When the Sn-F pair (Sn_Ga–F_O) in β-Ga2O3 (space group C2/m, no. 12) is calculated with PBE0, the binding energy of the complex ((F_O–Sn_Ga)^•• formed from F_O^• + Sn_Ga^•, positive means attraction) is -0.77 eV.
We ran PBE0 on Na on Ca's site next to Y on Ca's site in CaF2 (space group Fm-3m) and found that its binding energy of the complex ((Na_Ca–Y_Ca)^• formed from Na_Ca^× + Y_Ca^•, positive means attraction) is 0.20 eV and its binding energy of the complex ((Na_Ca–Y_Ca)^× formed from Na_Ca′ + Y_Ca^•, positive means attraction) is 0.56 eV.
When the Si-Mg pair (Si_Ga–Mg_Ga) in 3C-GaP is calculated with DFT-r2SCAN, the binding energy of the complex ((Mg_Ga–Si_Ga)^× formed from Mg_Ga′ + Si_Ga^•, positive means attraction) is 0.38 eV.
When a vacancy of Cd next to a vacancy of Te in zinc-blende CdTe (space group F-43m) is calculated with DFT-HSE06, the binding energy of the complex (Fermi level at the valence band maximum, positive means attraction) is 0.74 eV, the binding energy of the complex (Fermi level in the middle of the gap, positive means attraction) is 1.62 eV, the binding energy of the complex (Fermi level at the conduction band minimum, positive means attraction) is 0.86 eV and the binding energy of the complex (neutral defects, positive means attraction) is 2.80 eV.
We ran DFT-HSE06 on the F-N pair (F_i–N_O) in m-ZrO2 (remark: N_O–F_i(+3) can rearrange into a lower defect; the host may rearrange around N_O–F_i(+3); N_O–F_i can rearrange into a lower defect; F_i can rearrange into a lower defect) and found that its binding energy of the complex ((N_O–F_i)^••• formed from N_O^•••• + F_i′, positive means attraction) is 2.26 eV.
When the Ta-Sr pair (Ta_Hf–Sr_Hf) in ZrHfO4 (space group Pc, no. 7) (atomically ordered alloy) is calculated with PBE0, the binding energy of the complex ((Sr_Hf–Ta_Hf)′ formed from Sr_Hf′′ + Ta_Hf^•, positive means attraction) is 0.47 eV, the binding energy of the complex ((Sr_Hf–Ta_Hf)′′ formed from Sr_Hf′′ + Ta_Hf^×, positive means attraction) is 0.10 eV and the binding energy of the complex ((Sr_Hf–Ta_Hf)′′′ formed from Sr_Hf′′ + Ta_Hf′, positive means attraction) is -0.10 eV.
We ran DFT-HSE06 on S on O's site next to interstitial O in α-quartz SiO2 (space group P3221) and found that its binding energy of the complex (Fermi level in the middle of the gap, positive means attraction) is 2.73 eV, its binding energy of the complex (Fermi level at the conduction band minimum, positive means attraction) is 0.95 eV and its binding energy of the complex (neutral defects, positive means attraction) is 2.73 eV.
When the Hf-Al pair (Hf_La–Al_La) in hexagonal La2O3 is calculated with DFT-HSE06, the binding energy of the complex ((Al_La–Hf_La)^• formed from Al_La^× + Hf_La^•, positive means attraction) is 0.34 eV.
We ran DFT-HSE06 on the Ga-B pair (Ga_i–B_Ga) in wurtzite GaN (remark: B_Ga–Ga_i(+3) has rearranged away from the named sites) and found that its binding energy of the complex ((B_Ga–Ga_i)^••• formed from B_Ga^× + Ga_i^•••, positive means attraction) is 3.31 eV.
We ran DFT-HSE06 on N on B's site next to N on B's site in h-BN (space group P63/mmc) (remark: the host may rearrange around N_B–N_B(-1); the host may rearrange around N_B(-1)) and found that its binding energy of the complex ((N_B–N_B)′ formed from N_B′ + N_B^×, positive means attraction) is 0.61 eV.
We ran DFT-HSE06 on the Ga-As pair (Ga_Si–As_Si) in 4H-SiC and found that its binding energy of the complex ((As_Si–Ga_Si)^× formed from As_Si^• + Ga_Si′, positive means attraction) is 0.46 eV.
When the F-Ba pair (F_i–Ba_Hf) in monoclinic HfO2 is calculated with PBE0 (remark: Ba_Hf–F_i can rearrange into a lower defect; F_i can rearrange into a lower defect), the binding energy of the complex ((Ba_Hf–F_i)′′′ formed from Ba_Hf′′ + F_i′, positive means attraction) is 0.54 eV.
When the In-Ag pair (In_Zn–Ag_Zn) in B4 ZnO is calculated with DFT-HSE06, the binding energy of the complex ((Ag_Zn–In_Zn)^• formed from Ag_Zn^× + In_Zn^•, positive means attraction) is 0.15 eV and the binding energy of the complex ((Ag_Zn–In_Zn)^× formed from Ag_Zn′ + In_Zn^•, positive means attraction) is 0.51 eV.
When the vacancy-Hf pair (V_O–Hf_In) in ZnGaInO4 (space group P2/m, no. 10) (atomically ordered alloy) is calculated with DFT-HSE06, the binding energy of the complex ((Hf_In–V_O)^••• formed from Hf_In^• + V_O^••, positive means attraction) is -0.44 eV and the binding energy of the complex ((Hf_In–V_O)^• formed from Hf_In^• + V_O^×, positive means attraction) is -0.33 eV.
We ran DFT-HSE06 on the Si-La pair (Si_Al–La_Al) in α-Al2O3 (space group R-3c, no. 167) (remark: some electrons of La_Al–Si_Al(-3) may be the host's own; some electrons of Si_Al(-3) may be the host's own) and found that its binding energy of the complex (Fermi level at the conduction band minimum, positive means attraction) is 1.15 eV.
We ran DFT-r2SCAN on the Si-S pair (Si_Ga–S_As) in zincblende GaAs (space group F-43m, no. 216) and found that its binding energy of the complex ((S_As–Si_Ga)^•• formed from S_As^• + Si_Ga^•, positive means attraction) is -0.59 eV.
When the O-O pair (O_N–O_N) in beta-Si3N4 (space group P63/m, no. 176) is calculated with PBE0, the binding energy of the complex ((O_N–O_N)^•• formed from O_N^• + O_N^•, positive means attraction) is -0.55 eV.
When the Si-C pair (Si_Ga–C_As) in CuAu-I ordered GaInAs2 (atomically ordered alloy) is calculated with DFT-HSE06 (remark: C_As–Si_Ga(0) can rearrange into a lower defect), the binding energy of the complex (Fermi level at the valence band maximum, positive means attraction) is 0.51 eV, the binding energy of the complex (Fermi level in the middle of the gap, positive means attraction) is 0.51 eV, the binding energy of the complex (Fermi level at the conduction band minimum, positive means attraction) is 0.51 eV and the binding energy of the complex (neutral defects, positive means attraction) is 1.14 eV.
We ran DFT-HSE06 on the Si-Al pair (Si_Hf–Al_Si) in zircon-type HfSiO4 (remark: Al_Si–Si_Hf can rearrange into a lower defect; the host may rearrange around Al_Si–Si_Hf(+2); the host may rearrange around Si_Hf(+2)) and found that its binding energy of the complex (Fermi level at the valence band maximum, positive means attraction) is 0.59 eV.
When Mg on In's site next to Zr on In's site in bixbyite In2O3 (space group Ia-3) is calculated with DFT-HSE06 (remark: the host may rearrange around Mg_In(+1)), the binding energy of the complex (Fermi level at the host's own trapped hole's level, positive means attraction) is -0.12 eV.
We ran DFT-HSE06 on the F-F pair (F_O–F_O) in bixbyite Y2O3 and found that its binding energy of the complex (Fermi level at the host's own trapped hole's level, positive means attraction) is -0.28 eV, its binding energy of the complex (Fermi level in the middle of the gap, positive means attraction) is -0.28 eV, its binding energy of the complex (Fermi level at the conduction band minimum, positive means attraction) is -0.14 eV and its binding energy of the complex (neutral defects, positive means attraction) is 0.49 eV.
We ran DFT-HSE06 on the Zn-N pair (Zn_In–N_P) in zincblende InP and found that its binding energy of the complex (Fermi level at the valence band maximum, positive means attraction) is -0.07 eV, its binding energy of the complex (Fermi level in the middle of the gap, positive means attraction) is -0.07 eV, its binding energy of the complex (Fermi level at the conduction band minimum, positive means attraction) is -0.07 eV and its binding energy of the complex (neutral defects, positive means attraction) is -0.07 eV.
We ran DFT-HSE06 on F on O's site next to a vacancy of Ge in rutile GeO2 (space group P42/mnm) (remark: F_O–v_Ge can rearrange into a lower defect; v_Ge(-4) may not be converged; v_Ge can rearrange into a lower defect) and found that its binding energy of the complex (Fermi level at the conduction band minimum, positive means attraction) is 2.70 eV.
We ran DFT-r2SCAN on the Zn-Zn pair (Zn_Sn–Zn_Sn) in rutile SnO2 (remark: the host may rearrange around Zn_Sn–Zn_Sn(-1)) and found that its binding energy of the complex ((Zn_Sn–Zn_Sn)′ formed from Zn_Sn′ + Zn_Sn^×, positive means attraction) is 0.83 eV.
When the N-N pair (N_O–N_O) in rhombohedral perovskite AlLaO3 is calculated with DFT-HSE06, the binding energy of the complex (neutral defects, positive means attraction) is 1.07 eV.
We ran DFT-HSE06 on the H-In pair (H_i–In_Zn) in zincblende ZnSe and found that its binding energy of the complex (Fermi level at the valence band maximum, positive means attraction) is -0.50 eV, its binding energy of the complex (Fermi level in the middle of the gap, positive means attraction) is -0.20 eV, its binding energy of the complex (Fermi level at the conduction band minimum, positive means attraction) is 0.81 eV and its binding energy of the complex (neutral defects, positive means attraction) is 2.02 eV.
We ran DFT-r2SCAN on the Ni-Ge pair (Ni_i–Ge_Si) in diamond cubic Si (remark: Ge_Si–Ni_i(0) is lower with its parts further apart) and found that its binding energy of the complex ((Ge_Si–Ni_i)^× formed from Ge_Si^× + Ni_i^×, positive means attraction) is -0.12 eV.